Simulation summary

(PCl3)(P4O9) (R3m)
functional: r²SCAN+D4
volume of the conventional unit cell (hexagonal axes, 51 atoms): 955.2 Å³

GeSc2S2Te2 (Imm2, no. 44)
functional: r2SCAN meta-GGA
volume of the conventional unit cell (Z = 2): 352.5 Å³

CeSrO3 (Pnma, no. 62)
functional: DFT (PBEsol)
volume of the conventional unit cell: 312.6 Å³
number of atoms in the cell: 20
volume per atom: 15.63 Å³

Y2Hf2N3 (C2/m)
functional: r2SCAN meta-GGA
volume of the conventional unit cell: 212.0 Å³
number of formula units Z: 2

ordered CdS0.4Se0.6 (Cm, no. 8)
functional: r2SCAN meta-GGA
volume of the conventional unit cell: 549.4 Å³
number of atoms in the cell: 20

NbW2VS8 (P3m1, no. 156)
functional: PBE+D3(BJ)
volume of the conventional unit cell: 209.7 Å³
number of atoms in the cell: 12

ZnHg2CdS4 (Amm2, no. 38)
functional: SevenNet-l3i5 (machine-learned potential)
volume of the conventional unit cell: 400.5 Å³
number of formula units Z: 2
volume per atom: 25.03 Å³

MgTa2B4O12 (P-1, no. 2)
functional: r2SCAN meta-GGA
volume of the conventional unit cell (Z = 1): 197.8 Å³

ordered Hf0.5Ti0.5Au4Zn3 (Cmmm, no. 65)
functional: MACE-MPA-0 (machine-learned potential)
volume of the conventional unit cell: 535.9 Å³
number of atoms in the cell: 32
volume per atom: 16.75 Å³

elpasolite (AlNaK2F6)
functional: SevenNet-l3i5 (machine-learned potential)
volume of the conventional unit cell (Z = 4): 561.9 Å³

GaMgBa (P4/nmm, no. 129)
functional: MACE-MPA-0 (machine-learned potential)
volume of the conventional unit cell: 190.0 Å³
number of formula units Z: 2
volume per atom: 31.66 Å³

CrK2O4 (Pnma, no. 62)
functional: PBE+U
volume of the conventional unit cell: 498.4 Å³
number of formula units Z: 4
volume per atom: 17.80 Å³

rock salt LuS
functional: PET-OMat-S (machine-learned potential)
volume of the conventional unit cell (8 atoms): 155.5 Å³

Sc2Mg2Pt3 (I4/mmm)
functional: r2SCAN meta-GGA
volume of the conventional unit cell: 242.6 Å³
number of atoms in the cell: 14

Al5CuIrTi (P3m1, no. 156)
functional: DFT (PBEsol)
volume of the conventional unit cell (Z = 1): 122.5 Å³

ordered Sn0.5Ge0.5C2 (P3m1, no. 156)
functional: DFT (PBEsol)
volume of the conventional unit cell: 129.9 Å³
number of atoms in the cell: 12
volume per atom: 10.83 Å³